Computed values

ScInCO (No. 166) by r²SCAN → conventional cell volume (hexagonal axes) 336.1 Å³, number of formula units Z 6
CoSc2ZrO6 (No. 1) by r2SCAN+U → unit cell volume (40 atoms) 472.8 Å³, volume per atom 11.82 Å³